First-principles data

Within r2SCAN, for the best-conducting or the mean polarisation, Sc7Pd2Te2 in Imm2 (remark: above a zero of ε1 at 0.83 eV that is too damped to count) is found to have a lowest plasmon energy (best-conducting or mean polarization) of 14.38 eV. Within r2SCAN+rVV10, for the best-conducting or the mean polarisation, In3Se4 in P-3m1 (remark: above a zero of ε1 at 1.06 eV that is too damped to count) is found to have a lowest plasmon energy (best-conducting or mean polarization) of 14.35 eV. Within r2SCAN+rVV10, for the best-conducting or the mean polarisation, Ni₂ScSn₂Ti in R3m, no. 160 (remark: above a zero of ε1 at 0.79 eV that is too damped to count) is found to have a lowest plasmon energy (best-conducting or mean polarization) of 15.02 eV. Within r2SCAN, for the best-conducting or the mean polarisation, lacunar spinel GaNb₄S₈ (remark: above a zero of ε1 at 0.52 eV that is too damped to count) is found to have a lowest plasmon energy (best-conducting or mean polarization) of 21.03 eV. Within r2SCAN+rVV10, for the best-conducting or the mean polarisation, C₄MoNTi₄ in R3̄m, no. 166 (remark: above a zero of ε1 at 1.64 eV that is too damped to count) is found to have a lowest plasmon energy (best-conducting or mean polarization) of 12.66 eV. Nd₃SrTe₄ in Pm3̄m, no. 221 was studied in r2SCAN, for the best-conducting or the mean polarisation, where its lowest plasmon energy (best-conducting or mean polarization) equals 1.94 eV. Within r2SCAN, for the best-conducting or the mean polarisation, ILaSi in P3̄m1, no. 164 (remark: above a zero of ε1 at 2.15 eV that is too damped to count) is found to have a lowest plasmon energy (best-conducting or mean polarization) of 14.82 eV. LiHfS2 in Fd-3m was studied in r2SCAN, for the best-conducting or the mean polarisation, where its lowest plasmon energy (best-conducting or mean polarization) equals 1.93 eV. Within r2SCAN, for the best-conducting or the mean polarisation, BiNb₅ in Cmmm, no. 65 (remark: above a zero of ε1 at 0.96 eV that is too damped to count) is found to have a lowest plasmon energy (best-conducting or mean polarization) of 19.90 eV.